Calculations on KSc4SbAs2Te2 (R-3m) with r²SCAN yield a magnetic moment of 0.00 μB per formula unit. Calculations on Sc3Fe2Ru6Ni (R-3m) with EV93 (remark: another spin order may be lower) yield a magnetic moment of 4.22 μB per formula unit. With PBEsol+SOC, we obtain for VInO3 (R-3) (remark: another spin order may be lower) a total magnetic moment per formula unit of 2.00 μB. With PBEsol+SOC, we obtain for Ce<sub>3</sub>Na<sub>2</sub>RbS<sub>6</sub> (#12) (remark: another spin order may be lower) a total moment μ<sub>tot</sub> of 2.88 μB per formula unit.